With HSE06 hybrid DFT, we obtain for Hg2MgSeTe2 (space group P3m1, No. 156) (remark: doubtful: it includes the strain energy of another functional's geometry) an E_f of -0.59 eV atom⁻¹.
With HSE06 hybrid DFT, we obtain for Cd5OS4 (space group I-4m2, No. 119) an E_f of -0.79 eV atom⁻¹.
With HSE06 hybrid DFT, we obtain for Pb2TiO3F2 (space group P4/nmm, No. 129) an E_f of -2.41 eV atom⁻¹.
With TM, we obtain for α-cristobalite-like CO2 an E_f of -0.87 eV atom⁻¹.
Calculations on HfSi3 (space group I4/mmm) with r2SCAN meta-GGA yield an E_f of -0.04 eV atom⁻¹.
Calculations on RbLiPtF6 (space group P-31m, No. 162) with SCAN+rVV10 (remark: doubtful: it includes the strain energy of another functional's geometry) yield an E_f of -1.79 eV atom⁻¹.
Calculations on Mg3HgZn4Se8 (space group P3m1) with DFT (PBEsol) yield an E_f of -0.79 eV atom⁻¹.
With r2SCAN meta-GGA, we obtain for Hf4C3O (space group Cmmm) an E_f of -1.56 eV atom⁻¹.
Calculations on Cu2HgSnSe3Te (space group Cm, No. 8) with MS-PBEl (remark: doubtful: it includes the strain energy of another functional's geometry) yield an E_f of -0.20 eV atom⁻¹.
With r²SCAN+rVV10, we obtain for CaSnF6 (space group P-31c, No. 163) an E_f of -3.35 eV atom⁻¹.
With DFT-LDA, we obtain for AgAsS (space group Pnma, No. 62) (remark: doubtful: it includes the strain energy of another functional's geometry) an E_f of -0.07 eV atom⁻¹.
With r²SCAN+U, we obtain for Mn3In3TiSbO12 (space group P1, No. 1) an E_f of -2.10 eV atom⁻¹.
With r2SCAN meta-GGA, we obtain for Sc5Cu4Ag (space group P4/mmm, No. 123) an E_f of -0.27 eV atom⁻¹.
Calculations on C12H22N2O3S (space group Pc, No. 7) with r²SCAN+rVV10 yield an E_f of -0.30 eV atom⁻¹.
With r2SCAN meta-GGA, we obtain for Tc2P (space group Pnma) an E_f of -0.48 eV atom⁻¹.
Calculations on In15IrSe16S8 (space group Cm, No. 8) with r²SCANh yield an E_f of -0.63 eV atom⁻¹.
Calculations on Y2PdAl (space group Amm2, No. 38) with DFT (PBEsol) yield an E_f of -0.62 eV atom⁻¹.
Calculations on CrHfTiO7 (space group R-3) with r²SCAN+rVV10 yield an E_f of -2.82 eV atom⁻¹.
With MACE-MPA-0 (machine-learned potential), we obtain for Ba2SrAu (space group Amm2, No. 38) an E_f of -0.35 eV atom⁻¹.
With HSE06 hybrid DFT, we obtain for MgZn5O6 (space group P63cm, No. 185) an E_f of -1.73 eV atom⁻¹.
Calculations on Rb3Sb2Br9 (space group P-3m1) with r2SCAN meta-GGA yield an E_f of -1.29 eV atom⁻¹.
Calculations on W2OsC (space group R-3m, No. 166) with DFT (PBEsol) yield an E_f of 0.10 eV atom⁻¹.
Calculations on Cu2CdGeTe2S2 (space group C2, No. 5) with r2SCAN meta-GGA yield an E_f of -0.34 eV atom⁻¹.
With RPA@r²SCAN, we obtain for FeGa2 (space group Fddd, No. 70) an E_f of -0.12 eV atom⁻¹.
With DFT-LDA, we obtain for In3Al5P6As2 (space group R3m, No. 160) (remark: doubtful: it includes the strain energy of another functional's geometry) an E_f of -0.40 eV atom⁻¹.
With MACE-MPA-0 (machine-learned potential), we obtain for Li2NaTa3O9 (space group P-3m1, No. 164) an E_f of -2.77 eV atom⁻¹.
Calculations on CuTaO3 (space group C2/m) with PBE0 yield an E_f of -2.22 eV atom⁻¹.
Calculations on a random substitutional alloy of ScRuMn (space group P63/mmc, No. 194) with r2SCAN meta-GGA yield an E_f of -0.34 eV atom⁻¹.
Calculations on Ba8As5Te (space group I-4) with r²SCAN+rVV10 yield an E_f of -1.47 eV atom⁻¹.
Calculations on Ag2CdGeO4 (space group Pmn21, No. 31) with HSE06+D3 yield an E_f of -0.92 eV atom⁻¹.
Calculations on CaMg (space group Pm-3m) with r2SCAN meta-GGA yield an E_f of -0.08 eV atom⁻¹.
Calculations on La2CoAuC (space group P4/mmm, No. 123) with MACE-MPA-0 (machine-learned potential) yield an E_f of -0.49 eV atom⁻¹.